[PBEsol] cubic Ba3MgO in Pm-3m, #221: wavenumber of the lowest-lying optical phonon at the Brillouin zone centre (negative if imaginary) = 44.54 cm^-1, electron-phonon coupling constant λ = 0.691, mean free path le of conduction electrons at 300 K = 3.050 nm
[r²SCAN] tetragonal RuNiCuAl2 in I4mm, #107, (100) facet, 7.4 Å thick layer: ⟨dNN⟩ = 2.454 Å, film thickness (nucleus to nucleus) = 5.870 Å, closest atom–atom distance = 2.382 Å
[r2SCAN+rVV10] monoclinic AgAuSe in P21, #4: electric field gradient Vzz at Ag = -9.89 ×10²¹ V/m², EFG asymmetry (Ag) = 0.69, EFG asymmetry (Se) = 0.99
[r²SCAN] LiHf6N8 in Fm-3m: K0 = 255 GPa
[r2SCAN with spin–orbit coupling] Mn2RhSi in I-4m2: μ_orb of Rh (spins ∥ b) = 0.012 μB
[r²SCAN] Zr2Pd3Cu4 in C2/m: plasma frequency ωp = 3.65 eV, vF,rms = 4.57 ×10⁵ m/s, figure of merit ρ0λ = 18.7 ×10⁻¹⁶ Ω m², smallest intraband plasma frequency = 3.22 eV, ħω_p (max) = 4.09 eV, best-axis ρλ = 15.5 ×10⁻¹⁶ Ω m²
[HSE06] m-zirconium(IV) oxide, Ca_{Zr}-F_{i} associate (remark: Ca_Zr–F_i can rearrange into a lower defect): metastable E(-3/-2) - E_VBM = 1.83 eV, metastable E_CBM - E(-3/-2) = 3.37 eV
[r²SCAN] monoclinic Sr3Ni4Al2 in C2/m, #12: L* = 78, a* = 1, color parameter b* = 2, CIELAB chroma = 3
[r²SCAN] monoclinic Li2BiCu4O8 in P2/c, #13: E_form = -1.0 eV/atom
[HSEsol] monoclinic Mg2CdTe3 in Cc, #9: theoretical bandgap = 2.6 eV
[r2SCAN with HSE06 band edges] cubic ordered Mg0.75Zn0.25O in Pm-3m, #221, V_{Mg} center (remark: further charges may be stable): zero-phonon energy for electron capture at a centre of charge -1 = 3.62 eV, relaxation energy E_rel (electron capture, initial charge -1) = 1.26 eV, mean energy of the phonons coupled to electron capture by a center of charge -1 = 64 meV, lower-bound estimate of the Huang–Rhys parameter S for electron trapping in charge state -1 = 19.8, classical CC-diagram barrier to nonradiative electron trapping by a defect of charge -1 = 1.10 eV, peak photon energy emitted if electron capture by the -1 charge state is radiative = 2.36 eV
[r²SCAN] gallium nitride (000-1) contacted by MoNi3: specific interfacial energy = 2.09 J m⁻²
[r2SCAN with HSE06 band edges] hexagonal barium aluminum borate difluoride in P-62c, #190, Si_{Al} center, defect formation energy minimized over growth conditions (remark: further charges may be stable): E_form at the VBM (q = +1) = -3.90 eV, E_form at the VBM (q = 0) = 3.50 eV, E_form at the VBM (q = -1) = 8.98 eV
[r2SCAN+rVV10 with HSE06 band edges] film of X1-La2SiO5(010) on cubic boron phosphide (110): ΔEv (film relative to the substrate) = -2.29 eV, ΔEc (film relative to the substrate) = 2.00 eV
[r²SCAN] orthorhombic RbCuO2 in Cmcm, #63: energy above the convex hull = 0.0 meV atom⁻¹, atomization energy per atom = 3.72 eV/atom, calculated density = 3.87 g/cm^3
[r²SCAN] tetragonal CaRhPtGa2 in P4/nmm, #129: number of 4p electrons per gallium atom in filled states = 2.2, occupied Ga 4p band center relative to the Fermi level = -3.26 eV
[r2SCAN+rVV10] cubic V4SiTe8 in F-43m, #216 (remark: has imaginary modes; without LO-TO splitting): highest Γ-point phonon frequency = 303 cm^-1
[HSE06] tetragonal K2HgSiTe4 in I-42m, #121: theoretical minimum direct band gap = 1.48 eV, theoretical band gap including spin-orbit coupling = 1.23 eV, theoretical minimum vertical band gap in the presence of SOC = 1.40 eV
[r²SCAN] monoclinic MnAl2 in C2/c, #15: plasma frequency ωp = 2.97 eV, vF,rms = 3.82 ×10⁵ m/s, figure of merit ρ0λ = 23.0 ×10⁻¹⁶ Ω m², smallest intraband plasma frequency = 2.28 eV, ħω_p (max) = 3.62 eV, best-axis ρλ = 16.5 ×10⁻¹⁶ Ω m²
[r2SCAN-L] orthorhombic ordered In0.75Ga0.25P0.5As0.5 in Amm2, #38, shear strain of +2.25% between the [100] and [010] directions: strain-induced change in total energy = 0.833 meV atom⁻¹, τ = 0.473 GPa
[r²SCAN] orthorhombic Sr6GaSi2 in Immm, #71: number of electrons per f.u. not assigned to any atom = 0.62
[r²SCAN] tetragonal IrPtGe4 in I41/amd, #141: ρ × λ (worst axis) = 20.6 ×10⁻¹⁶ Ω m²
[LDA] orthorhombic ordered Hg0.2Cd0.8Se0.8Te0.2 in Imm2, #44: E_form = -0.4 eV/atom
[r²SCAN] orthorhombic Sr2ZnGe3 in Fmmm, #69: Fermi-level DOS projected onto Sr 4d orbitals (per eV per Sr atom) = 0.50, Fermi-level DOS projected onto Zn 3d orbitals (per eV per Zn atom) = 0.013, Fermi-level DOS projected onto Ge 4s orbitals (per eV per Ge atom) = 0.061, Fermi-level DOS projected onto Ge 4p orbitals (per eV per Ge atom) = 0.28
[r²SCAN] tetragonal TiRuIrSn in I-4m2, #119: lattice parameter a = 4.230 Å, c-axis lattice parameter = 6.964 Å
[r²SCAN] monoclinic Pd3AgBi in P21/m, #11: DOS(EF) (with SOC) = 0.44 per eV per atom
[HSE06] tetragonal CaHf2Ir2 in I4/mmm, #139: mean density of states in a window of roughly ±0.2 eV centred on EF = 0.545 states/eV per atom
[r2SCAN and r2SCAN+rVV10] rhombohedral ordered Sr0.5Ca0.5Se0.5S0.5 in R3m, #160 (remark: signs depend on the cell's orientation): clamped-ion electro-optic coefficient r33 = -0.02 pm/V, clamped-ion electro-optic coefficient r22 = 0.02 pm/V, clamped-ion electro-optic coefficient r13 = -0.02 pm/V, clamped-ion electro-optic coefficient r51 = -0.02 pm/V
[r²SCAN] orthorhombic CaPt5As2 in Immm, #71: mean interband ε″ (800–2500 nm) = 35
[HISS] tetragonal HfRuNiSi2 in I-4m2, #119: wavenumber of the lowest-lying optical phonon at the Brillouin zone centre (negative if imaginary) = 121.0 cm^-1
[r2SCAN0] omeiite (OsAs2): E_form = -0.4 eV/atom
[LDA] ScN in P-6m2: wavenumber of the lowest-lying optical phonon at the Brillouin zone centre (negative if imaginary) = -181.6 cm^-1